Simulation summary

tetragonal Zr2OF5 in I4/mmm / PBEsol / cell volume per atom: 17.5 Å³ per atom
monoclinic CaYAgS3 in C2/m / r²SCAN / C11: 107 GPa / C12: 33.7 GPa / C13: 51.5 GPa / C22: 123 GPa / C23: 41.6 GPa / C33: 109 GPa
monoclinic InBr2Cl in C2 / r²SCAN+rVV10 / ∂Eg/∂p: -49.5 meV/GPa / theoretical ∂Eg/∂(ln V): 0.76 eV / theoretical aV (lowest direct gap): 0.81 eV / bulk modulus under hydrostatic loading: 15.3 GPa
Hf2TiSi2 in P4/mbm, neutral Ti-on-Hf antisite, 30-atom cell, from the pure elements / rev-vdW-DF2 (remark: doubtful: it includes the strain energy of another functional's geometry) / E_form: 0.23 eV
MgBr2(0001)/ZrS2(0001) / r²SCAN+rVV10 / work per unit area to separate the interface into two free surfaces: 0.253 J/m2 / shortest nearest-neighbour distance across the interface: 3.74 Å / interfacial dipole: -0.0324 eV
NbSi5C4Ge2 in P3m1 / SCAN (remark: doubtful: it includes the strain energy of another functional's geometry) / formation energy per atom: 0.19 eV per atom
tetragonal MgBi2O6 in P42/mnm, +3% uniaxial deformation along [110], cell otherwise fixed / PBEsol / energy difference ΔE with respect to the unstrained lattice: 8.772 meV atom⁻¹ / σ_uniaxial (tensile > 0): 7.464 GPa
SrMgF4 in Cmc21, O on F's site, site 4a at 0 0.08 0.57 / r²SCAN with HSE06 band edges (remark: further charges may be stable) / zero-phonon line energy E_ZPL for capture of an electron by the defect with charge 0: 4.72 eV / reorganization energy for electron capture by the q = 0 defect: 2.05 eV / mean energy of the phonons coupled to electron capture by a center of charge 0: 44 meV / lower bound on the Huang–Rhys factor S for electron capture in charge state 0: 46.4 / configuration-coordinate crossing-point barrier for electron capture by the 0 charge state: 0.87 eV / peak photon energy emitted if electron capture by the 0 charge state is radiative: 2.68 eV
orthorhombic ZrIrGa2 in Cmcm / SevenNet-l3i5 (machine-learned potential) / formation energy per atom: -0.67 eV per atom
tetragonal Ti2AgIn in P4/mmm / PBEsol / bulk modulus B0: 110 GPa
tetragonal Li4Bi3 in I4/mmm / r²SCAN / width of the hyperbolic energy window: 1.27 eV / C*ab: 16 / lightness in CIE L*a*b* colour space: 83 / a*: -1 / b* value: 16 / minimum plasma frequency over polarization directions: 1.52 eV
orthorhombic BiAlO3 in Pmc21 / r²SCAN / wavenumber of the most intense Raman band: 224 cm-1 / area fraction of the most intense Raman line in per cent: 22 / scattering efficiency of the strongest Raman line: 290 ×10⁻⁹ per cm per sr / total Raman scattering efficiency S: 1300 ×10⁻⁹ per cm per sr / mean optical dielectric constant: 5.07
tetragonal FeCo5Al4 in P4/mmm, 10 GPa / PBEsol / lattice parameter a: 2.779 Å / unit cell dimension c: 13.88 Å / volumetric mass density: 7.102 g/cm3 / mean distance to the closest neighbouring atom: 2.399 Å / minimum first-shell coordination distance d_min of Al: 2.407 Å / longest Al–neighbour distance in the first coordination sphere: 2.425 Å
tetragonal YSi2(101)/hexagonal GaN(11-20) stack / r²SCAN+rVV10 with HSE06 band edges (remark: this method failed a lab check: a barrier's change between two metals on one substrate) / electron Schottky barrier: 0.897 eV / hole Schottky barrier: 2.30 eV
orthorhombic HoFeO3 / PBE+U (remark: of the electrons alone, at long wavelengths) / real part of the refractive index: 2.50 / birefringence Δn: 0.0811; vs measured: size of the birefringence = 0.042 (orthorhombic perovskite, at 633 nm)
Nb2Co3Ru3 in Pmmm / r²SCAN / cell volume per atom: 13.5 Å³ per atom
triclinic Pd2RhSe4 in P-1 / r²SCAN / ρλ along the worst axis: 25.6 ×10⁻¹⁶ Ω m²
rhombohedral Hf2SnN in R-3m / HSE06 / lowest zone-center optical phonon frequency (negative if imaginary): 78.11 cm-1
monoclinic Ba2B4Se13 in P21/c, Br replacing Se, Wyckoff site 4e at 0.46, 0.23, 0.94, growth conditions giving the lowest defect formation energy / r²SCAN with HSE06 band edges / formation energy for EF in the middle of the band gap: 1.12 eV
rhombohedral Al6C3N2 in R-3m, B replacing C, 3a site at (0, 0, 0) / HSE06 / (0/-) acceptor level above the valence band: 0.16 eV / (0/-) acceptor level below the conduction band: 0.25 eV
monoclinic TiS3 in P21/m / r²SCAN+rVV10 / shear modulus of elasticity: 27 GPa / Young modulus: 68 GPa
monoclinic CaCoC in P21/c / r²SCAN / ε′(633 nm): 3.6 / imaginary dielectric function ε2(633 nm): 14
monoclinic C14H16N2O2 in P21 / r²SCAN+rVV10 / CBM effective mass: 5.70 m0
olivine-type Ca2SiS4, F replacing S, Wyckoff 8d, x = 0.17, y = 0.54, z = 0.27 / r²SCAN with HSE06 band edges / FWHM at room temperature of the luminescence from hole capture by a centre of charge -1: 0.62 eV
BaSr3In2 in Pmc21 / r²SCAN / cell volume per atom: 41.1 Å³ per atom
Cu3Si in Pm-3m / r²SCAN / principal EFG component Vzz at the Cu site: -3.06 ×10²¹ V/m² / asymmetry parameter of the electric field gradient at Cu: 0.00 / abs(CQ) for Cu: 16.3 MHz / max. NQR freq. (Cu): 8.13 MHz / principal EFG component Vzz at the Si site: 0.00 ×10²¹ V/m²
monoclinic Ba2SiTe4 in P21/m / PET-OMat-S (machine-learned potential) / formation energy per atom: -1.07 eV per atom
rhombohedral LiLa2FeO6 in R-3, Ag replacing Li, 1 out of 4 / PBEsol+SOC (remark: not the ground state) / total spin moment ms of the cell: 11.98 μ_B / largest atomic spin magnetic moment: 2.276 μ_B / maximum absolute site-resolved orbital moment m_orb: 0.025 μ_B
rhombohedral K2TlAsBr6 in R3 / r²SCAN with spin–orbit coupling / Eg (r2SCAN+SOC): 1.52 eV
orthorhombic BSF in Pca21, without spin polarization / r²SCAN+rVV10 / volumetric mass density: 2.48 g/cm3 / E_coh: 5.00 eV per atom
trigonal La2Ga2BrCl in P3m1 / r²SCAN+rVV10 / cell volume per atom: 28.1 Å³ per atom
monoclinic Ti17O47 in P2/m / PBEsol / avg. 1NN shell distance (Ti site): 1.938 Å